DFT results

Q: What does r²SCAN give for amorphous Si0.53Al0.39Ti0.08O1.805 (remark: a learned potential made the glass)?
A: The formation energy is -2.985 eV per atom.

Task: estimate the r2SCAN+rVV10 result for the (100) surface of Ba2CdTe3 (space group Pnma).
Answer: surface energy per unit area 0.6 J m⁻²